Computed values

Task: estimate the r2SCAN with HSE06 band edges result for Li_Sr in double perovskite Sr2ScTaO6 in P2_1/c.
Answer: acceptor level (0/-) above E_v 0.83 eV and acceptor level (0/-) below E_c 4.27 eV

Task: estimate the r2SCAN+rVV10 with HSE06 band edges result for H_i in ordered GeTe0.5Se0.5 in R3m.
Answer: acceptor level (0/-) above E_v 0.01 eV and acceptor level (0/-) below E_c 0.44 eV

Task: estimate the DFT-HSE06 result for F on Se's site in Sn3TeSe8 in R-3m (site 18h at 0.16 0.84 0.08).
Answer: donor level (+/0) above E_v 0.29 eV and donor level (+/0) below E_c 0.01 eV

Q: What does DFT-HSE06 give for Mg_Al in calcium aluminum phosphide (Ca3AlP3) in Pnma (remark: further charges may be stable)?
A: The acceptor level (0/-) above E_v is 0.09 eV and the acceptor level (0/-) below E_c is 1.47 eV.

Q: What does DFT-r2SCAN give for Sc_Ce in ceria (cerium(IV) oxide) in Fm-3m (remark: the host may rearrange around Sc_Ce(+1); the host may rearrange around Sc_Ce(+2))?
A: The double donor level (2+/+) above E_v is -0.06 eV.

Task: estimate the DFT-HSE06 result for V_Sb in CuNiSbS3 in P2_12_12_1 (remark: further charges may be stable).
Answer: transition level (+/-) above E_v 0.29 eV, transition level (+/-) below E_c 1.14 eV, double acceptor level (-/2-) above E_v 1.15 eV, double acceptor level (-/2-) below E_c 0.27 eV, triple acceptor level (2-/3-) above E_v 1.23 eV and triple acceptor level (2-/3-) below E_c 0.20 eV

Q: What does DFT-HSE06 give for Ga_Si in β-moly disilicide in P6_222?
A: The acceptor level (0/-) above E_v is 0.00 eV and the acceptor level (0/-) below E_c is 0.54 eV.

Q: What does r2SCAN with HSE06 band edges give for Te_i in BaTe4O9 in C2/c (remark: further charges may be stable)?
A: The transition level (4+/2+) above E_v is 1.06 eV, the transition level (4+/2+) below E_c is 3.23 eV, the double donor level (2+/+) above E_v is 1.61 eV, the double donor level (2+/+) below E_c is 2.69 eV, the donor level (+/0) above E_v is 1.74 eV and the donor level (+/0) below E_c is 2.56 eV.

Task: estimate the r2SCAN with HSE06 band edges result for Al_Si in BaCa2MgSi2O8 in P-3.
Answer: donor level (+/0) above E_v 0.08 eV, donor level (+/0) below E_c 6.86 eV, acceptor level (0/-) above E_v 1.37 eV and acceptor level (0/-) below E_c 5.56 eV

Q: What does r2SCAN with HSE06 band edges give for O vacancy in MgPt3O6 in Cmmm (site 8p at 0.21 0.37 0)?
A: The acceptor level (0/-) above E_v is 0.54 eV and the acceptor level (0/-) below E_c is 0.79 eV.

Task: estimate the DFT-r2SCAN result for C on Al's site in amorphous HfAl2O5 (mean over sites) (remark: the same calculation in HSE06 failed its lab check; a learned potential made the glass).
Answer: donor level (+/0) above E_v 3.64 eV, acceptor level (0/-) above E_v 2.25 eV and transition level (+/-) above E_v 2.95 eV

Task: estimate the DFT-HSE06 result for interstitial S in bismuthinite (Bi2S3) in Pnma.
Answer: transition level (4+/2+) above E_v 0.70 eV, transition level (4+/2+) below E_c 1.29 eV, transition level (2+/0) above E_v 0.88 eV, transition level (2+/0) below E_c 1.11 eV, transition level (0/2-) above E_v 1.75 eV and transition level (0/2-) below E_c 0.23 eV

Q: What does DD-RSH-CAM give for vanadium at the Ga position in IGZO in R3m?
A: The donor level (+/0) above E_v is 2.71 eV and the donor level (+/0) below E_c is 1.75 eV.

Q: What does r2SCAN with HSE06 band edges give for F_O in alpha-anhydrous magnesium sulfate (crystallographic site 8f, atomic coordinates (0, 0.25, 0.06))?
A: The acceptor level (0/-) above E_v is 3.85 eV and the acceptor level (0/-) below E_c is 3.94 eV.

Q: What does r2SCAN with HSE06 band edges give for interstitial Cr in Dy2O3 in Ia-3 (remark: further charges may be stable; 4f levels left out)?
A: The donor level (+/0) above E_v is 4.67 eV and the donor level (+/0) below E_c is 0.82 eV.

Q: What does DD-RSH-CAM give for Si_N in beta-tricalcium dinitride?
A: The acceptor level (0/-) above E_v is 1.40 eV and the acceptor level (0/-) below E_c is 0.62 eV.

Q: What does DFT-HSE06 give for Sb_Na in monoclinic sodium metathioantimonite in C2/c (remark: further charges may be stable)?
A: The double donor level (2+/+) above E_v is 1.48 eV, the double donor level (2+/+) below E_c is 0.10 eV, the donor level (+/0) above E_v is 1.55 eV and the donor level (+/0) below E_c is 0.02 eV.

Task: estimate the DD-RSH-CAM result for O vacancy in Ruddlesden-Popper Sr2SnO4 in I4/mmm (site 4e at 0 0 0.16) (remark: further charges may be stable).
Answer: transition level (2+/0) above E_v 3.97 eV and transition level (2+/0) below E_c 2.07 eV

Q: What does r2SCAN with HSE06 band edges give for F on O's site in Na2Ta4O11 in R-3c (site 36f at 0.03 0.28 0.53) (remark: further charges may be stable)?
A: The donor level (+/0) above E_v is 4.62 eV and the donor level (+/0) below E_c is 0.39 eV.

Task: estimate the r2SCAN+rVV10 with HSE06 band edges result for Al_Mg in ordered Mg0.5Hg0.25Cd0.25Se in I-42m.
Answer: donor level (+/0) above E_v 1.96 eV and donor level (+/0) below E_c 0.02 eV

Task: estimate the DFT-r2SCAN result for B on Ga's site next to F on N's site in wurtzite GaN in P63mc.
Answer: transition level (2+/0) above E_v 2.14 eV

Q: What does DD-RSH-CAM give for As_Se in potassium niobium selenide (K3NbSe4) in Pnma (Wyckoff site 4c, atomic coordinates 0.48, 0.25, 0.08) (remark: further charges may be stable)?
A: The acceptor level (0/-) above E_v is 1.73 eV and the acceptor level (0/-) below E_c is 1.86 eV.

Q: What does r2SCAN+rVV10 with HSE06 band edges give for Hf on Zn's site in ZnTe in F-43m?
A: The double acceptor level (-/2-) above E_v is 2.14 eV.

Q: What does DD-RSH-CAM give for Si_i in gamma-dimagnesium silicate (remark: further charges may be stable)?
A: The transition level (4+/2+) above E_v is 4.55 eV, the transition level (4+/2+) below E_c is 4.63 eV, the double donor level (2+/+) above E_v is 5.81 eV, the double donor level (2+/+) below E_c is 3.37 eV, the donor level (+/0) above E_v is 6.45 eV and the donor level (+/0) below E_c is 2.74 eV.

Q: What does r2SCAN with HSE06 band edges give for Be_B in BaAl2O(BO3)2 in R32 (remark: further charges may be stable)?
A: The acceptor level (0/-) above E_v is 2.19 eV and the acceptor level (0/-) below E_c is 4.19 eV.

Task: estimate the DFT-HSE06 result for interstitial C in amorphous Si2N2O (mean over sites) (remark: this method failed its lab check in oxides; a learned potential made the glass).
Answer: double acceptor level (-/2-) above E_v 3.23 eV, double acceptor level (-/2-) below E_c 1.46 eV, transition level (2+/0) above E_v 1.19 eV, transition level (2+/0) below E_c 3.49 eV, transition level (0/2-) above E_v 3.06 eV and transition level (0/2-) below E_c 1.63 eV

Task: estimate the DD-RSH-CAM result for H_i in strontium metagermanate in P-1.
Answer: transition level (+/-) above E_v 5.70 eV and transition level (+/-) below E_c 1.74 eV

Q: What does DFT-HSE06 give for N_S in cobalt arsenide sulfide in Pmn2_1?
A: The acceptor level (0/-) above E_v is 0.01 eV and the acceptor level (0/-) below E_c is 0.80 eV.

Task: estimate the r2SCAN with HSE06 band edges result for V_P in ordered In0.75Al0.25P in P-43m (remark: further charges may be stable).
Answer: transition level (3+/+) above E_v 0.22 eV, transition level (3+/+) below E_c 1.78 eV, transition level (+/-) above E_v 1.24 eV and transition level (+/-) below E_c 0.77 eV

Task: estimate the r2SCAN with HSE06 band edges result for Na_Ca in Li4Ca2MgSi2N6 in C2/m (remark: further charges may be stable).
Answer: acceptor level (0/-) above E_v 0.86 eV and acceptor level (0/-) below E_c 3.73 eV

Q: What does r2SCAN+rVV10 with HSE06 band edges give for Se_i in B1 strontium monoselenide?
A: The double donor level (2+/+) above E_v is 0.15 eV, the double donor level (2+/+) below E_c is 2.91 eV, the donor level (+/0) above E_v is 0.36 eV, the donor level (+/0) below E_c is 2.70 eV, the transition level (0/2-) above E_v is 2.98 eV and the transition level (0/2-) below E_c is 0.09 eV.

Task: estimate the r2SCAN with HSE06 band edges result for Sb_Sn in Al2Sn(BO3)2F2 in I4_1/amd (remark: further charges may be stable).
Answer: triple acceptor level (2-/3-) above E_v 4.90 eV and triple acceptor level (2-/3-) below E_c 0.43 eV